DFT results

- SnHgCu2S4 (I-42m), -4.5% uniaxial strain along [100]: DFT-PBEsol strain energy per atom 5.286 meV/atom, σ_uniaxial (tensile > 0) -1.657 GPa
- Ba3NiSb2O9 (P63/mmc): r2SCAN+U calculated smallest direct band-gap energy Eg,dir 3.49 eV, calculated band gap with SOC 3.49 eV
- RbCaZnBr5 (C2/c): r2SCAN+rVV10 ΔE(VB1–VB2) 0.02 eV
- Bi4Te3Se3 (R3m), Al_i center: the study of a defect (r2SCAN+rVV10, against HSE06's band edges) defect formation energy at mid-gap under the most favorable growth conditions 0.44 eV, ΔEf of the interstitial (EF at mid-gap, μ of the pure element) -1.08 eV